DFT results

Be$_2$Ir$_2$U in I4/mmm, no. 139 was studied in r²SCAN, where its density equals 14.52 g/cm³, its cohesive energy equals 6.08 eV/atom and its states at Fermi level equals 0.699 per eV per atom.